Task: estimate the r2SCAN+rVV10 result for Sn$_{4}$Bi [P2$_{1}$/c].
Answer: energy above hull 129 meV/atom, cohesive energy 3.15 eV/atom, states at Fermi level 0.48 per eV per atom, unenhanced Sommerfeld coefficient 5.70 mJ/(mol K²), density 7.93 g/cm³ and formation energy with spin-orbit coupling 0.134 eV/atom

Q: What does PET-MAD, harmonic, at constant volume, on a structure that the potential relaxed and DFT didn't give for Zn$_{2}$GaO$_{3}$(NO$_{3}$) [P2$_{1}$/c]?
A: The harmonic heat capacity at 298 K by a learned potential is 175 J/(mol K).

Task: estimate the r2SCAN+rVV10 result for LaYBi [I4/mmm].
Answer: energy above hull 34 meV/atom, cohesive energy 4.54 eV/atom, states at Fermi level 0.77 per eV per atom, unenhanced Sommerfeld coefficient 5.43 mJ/(mol K²), density 7.93 g/cm³ and formation energy with spin-orbit coupling -0.811 eV/atom

Task: estimate the r2SCAN+U result for LiAgCoCl6 [C2/c].
Answer: energy above hull 90 meV/atom, states at Fermi level 0.36 per eV per atom, unenhanced Sommerfeld coefficient 7.65 mJ/(mol K²) and density 3.39 g/cm³

Task: estimate the harmonic phonons (r2SCAN+U, with PBEsol+U's Born charges) result for Fe$_{4}$B$_{6}$O$_{13}$ [I$\bar{4}$2m].
Answer: ratio of the lowest phonon gap's upper edge to its lower (1 if there is no gap) by r2SCAN+U 1, zero-point energy by r2SCAN+U 108.0 meV per atom, vibrational entropy at 298 K by r2SCAN+U 276 J/(mol K) and harmonic heat capacity at 298 K by r2SCAN+U 322 J/(mol K)

Task: estimate the r²SCAN result for NbNi$_{5}$Pt$_{6}$ [Cmmm].
Answer: energy above hull 13 meV/atom, cohesive energy 5.62 eV/atom, states at Fermi level 0.80 per eV per atom, unenhanced Sommerfeld coefficient 22.8 mJ/(mol K²), density 15.83 g/cm³ and formation energy with spin-orbit coupling -0.292 eV/atom

Task: estimate the PBEsol+DMFT result for HfNbZnIn [P4mm].
Answer: electronic heat capacity coefficient γ 5.552 mJ/(mol K²)

Q: What does r²SCAN give for V3B3C [Cmcm]?
A: The energy above hull is 21 meV/atom, the cohesive energy is 6.51 eV/atom, the states at Fermi level is 0.37 per eV per atom, the unenhanced Sommerfeld coefficient is 6.02 mJ/(mol K²) and the density is 5.52 g/cm³.